First-principles data

PET-OMat-S (machine-learned potential) run on CuRh5Os2 (I4/mmm) finished: G_H = 129.3 GPa, VRH Young's modulus = 331.6 GPa, single-crystal elastic constant C11 = 461.9 GPa, single-crystal elastic constant C12 = 111.4 GPa, single-crystal elastic constant C13 = 183.7 GPa, single-crystal elastic constant C33 = 397.9 GPa